Calculated properties

LaMgIn4O8 [R3m] by DFT-r2SCAN -> cell volume (hexagonal axes, Z = 3) 596.0 Å³
RbCuSiTe2Se [C2221] by r2SCAN+rVV10 -> unit cell volume (24 atoms) 722.6 Å³, volume per atom 30.11 Å³